{"formula": "YCr5Fe7", "sg": "Imm2", "case": "+2% biaxial strain in the (001) plane", "xc": "PBEsol", "maximum first-shell Cr–neighbour separation r_max [Å]": 2.651, "εzz (z normal to the (001) plane) [%]": -1.406}